We ran r2SCAN + SOC on ZrSnS3 [Pnma] (remark: The undoped crystal's own electrons and holes change the coefficient by 10 μV/K or more up to 10¹⁸ per cm³ at 900 K, and the second set's often at heavier doping and lower temperature too. Those values hang on the gap, and on giving electrons and holes the same relaxation time. r2SCAN usually makes a gap too narrow. HSE06 gives these bands a gap of 1.52 eV) and found that its intrinsic thermopower at 600 K with a scattering rate proportional to the density of states is 276 μV K⁻¹ and its intrinsic thermopower at 900 K with a scattering rate proportional to the density of states is 89 μV K⁻¹. We ran HSE06 + SOC on Cu2MgSiTeSe3 [Cm] and found that its intrinsic thermopower at 900 K with a scattering rate proportional to the density of states is -930 μV K⁻¹. We ran r2SCAN + SOC on La2GeI2 [P-3m1] (remark: The undoped crystal's own electrons and holes change the coefficient by 10 μV/K or more up to 10¹⁹ per cm³ at 600 K and up to 10²⁰ at 900 K, and the second set's often at heavier doping and lower temperature too. Those values, of which some even have their sign reversed, hang on the gap, and on giving electrons and holes the same relaxation time. r2SCAN usually makes a gap too narrow. HSE06 gives these bands a gap of 0.55 eV) and found that its intrinsic thermopower at room temperature with a scattering rate proportional to the density of states is -727 μV K⁻¹, its intrinsic thermopower at 600 K with a scattering rate proportional to the density of states is -437 μV K⁻¹ and its intrinsic thermopower at 900 K with a scattering rate proportional to the density of states is -320 μV K⁻¹. When HgZnTe2 [Cm] is calculated with r2SCAN + SOC (remark: The undoped crystal's own electrons and holes change the coefficient by 10 μV/K or more up to 10¹⁸ per cm³ at 600 K and up to 10¹⁹ at 900 K, and the second set's often at heavier doping and lower temperature too. Those values, of which some even have their sign reversed, hang on the gap, and on giving electrons and holes the same relaxation time. r2SCAN usually makes a gap too narrow. HSE06 gives these bands a gap of 0.72 eV), the intrinsic thermopower at room temperature with a scattering rate proportional to the density of states is -523 μV K⁻¹, the intrinsic thermopower at 600 K with a scattering rate proportional to the density of states is -252 μV K⁻¹ and the intrinsic thermopower at 900 K with a scattering rate proportional to the density of states is -167 μV K⁻¹. When half-Heusler LuNiSb [F-43m] is calculated with r2SCAN + SOC (remark: The undoped crystal's own electrons and holes change the coefficient by 10 μV/K or more up to 10¹⁸ per cm³ at 300 K, up to 10¹⁹ at 600 K and up to 10²⁰ at 900 K, and the second set's often at heavier doping and lower temperature too. Those values hang on the gap, and on giving electrons and holes the same relaxation time. HSE06 gives these bands a gap of 0.31 eV), the intrinsic thermopower at room temperature with a scattering rate proportional to the density of states is 439 μV K⁻¹, the intrinsic thermopower at 600 K with a scattering rate proportional to the density of states is 234 μV K⁻¹ and the intrinsic thermopower at 900 K with a scattering rate proportional to the density of states is 157 μV K⁻¹. We ran HSE06 + SOC on Cu2HgO4 [I4_1/a] and found that its intrinsic thermopower at 900 K with a scattering rate proportional to the density of states is -888 μV K⁻¹. When Au3GeP7 [P2_1/m] is calculated with r2SCAN + SOC (remark: The undoped crystal's own electrons and holes change the coefficient by 10 μV/K or more up to 10²⁰ per cm³ at 300 K, up to 10²¹ at 600 K and up to 10²¹ at 900 K, and the second set's often at heavier doping and lower temperature too. Those values hang on the overlap, and on giving electrons and holes the same relaxation time. r2SCAN can close a real gap. HSE06 gives these bands no gap), the intrinsic thermopower at room temperature with a scattering rate proportional to the density of states is -15 μV K⁻¹, the intrinsic thermopower at 600 K with a scattering rate proportional to the density of states is -21 μV K⁻¹ and the intrinsic thermopower at 900 K with a scattering rate proportional to the density of states is -18 μV K⁻¹. When SrInAsO [P63mc] is calculated with r2SCAN + SOC, the intrinsic thermopower at 900 K with a scattering rate proportional to the density of states is -722 μV K⁻¹.